First-principles data

According to r2SCAN with spin–orbit coupling, KPbCrF6 (P-31c) has an anisotropy constant K of -0.012 MJ/m³, a magnetic anisotropy energy (MAE) of -0.010 meV per magnetic atom and a spin-only magnetisation of 0.24 T.
At the r2SCAN with spin–orbit coupling level, Cr3S4-type FeTi₂S₄ (No. 12) shows an anisotropy constant K of 0.56 MJ/m³, a magnetic anisotropy energy (MAE) of 0.41 meV per magnetic atom, a magnetic anisotropy field H_K of 6.7 T, a magnetic hardness parameter of 3.97, a theoretical maximum energy product of 9 kJ/m³ and a spin-only magnetisation of 0.21 T.
According to r2SCAN with spin–orbit coupling, tetragonal Co₄Ni₄Ir (No. 139) has an anisotropy constant K of -0.84 MJ/m³, a magnetic anisotropy energy (MAE) of -0.065 meV per magnetic atom and a spin-only magnetisation of 1.30 T.
According to r2SCAN with spin–orbit coupling, rhombohedral BaNi₂Cu (No. 160) has an anisotropy constant K of 0.34 MJ/m³, a magnetic anisotropy energy (MAE) of 0.085 meV per magnetic atom and a spin-only magnetisation of 0.09 T.
At the r2SCAN with spin–orbit coupling level, LaCo2Ge (P63/mmc) shows an anisotropy constant K of -2.18 MJ/m³, a magnetic anisotropy energy (MAE) of -0.52 meV per magnetic atom and a spin-only magnetisation of 0.42 T.
At the r2SCAN with spin–orbit coupling level, rhombohedral Sc₂Fe₂Co₁₅ (No. 166) shows an anisotropy constant K of 1.24 MJ/m³, a magnetic hardness parameter of 0.82, a theoretical maximum energy product of 458 kJ/m³ and a spin-only magnetisation of 1.52 T.
At the r2SCAN with spin–orbit coupling level, trigonal Rb₃KMn₂Cl₈ (No. 164) shows an anisotropy constant K of -0.060 MJ/m³ and a magnetic anisotropy energy (MAE) of -0.084 meV per magnetic atom.
At the r2SCAN with spin–orbit coupling level, tetragonal Fe₂RuPt₉ (No. 123) shows an anisotropy constant K of 2.28 MJ/m³ and a magnetic anisotropy energy (MAE) of 0.84 meV per magnetic atom.
According to r2SCAN with spin–orbit coupling, rhombohedral CrSnSe₃ (No. 148) has an anisotropy constant K of -0.065 MJ/m³, a magnetic anisotropy energy (MAE) of -0.048 meV per magnetic atom and a spin-only magnetisation of 0.29 T.
At the r2SCAN with spin–orbit coupling level, rhombohedral V₃Mn₂Al₂ (No. 166) shows an anisotropy constant K of -0.55 MJ/m³ and a magnetic anisotropy energy (MAE) of -0.065 meV per magnetic atom.
At the r2SCAN with spin–orbit coupling level, hexagonal La₃CoTe (No. 176) shows an anisotropy constant K of -0.83 MJ/m³, a magnetic anisotropy energy (MAE) of -0.74 meV per magnetic atom and a spin-only magnetisation of 0.23 T.
At the r2SCAN with spin–orbit coupling level, hexagonal Fe₆Ge₂Si (No. 189) shows an anisotropy constant K of -0.53 MJ/m³, a magnetic anisotropy energy (MAE) of -0.061 meV per magnetic atom and a spin-only magnetisation of 1.41 T.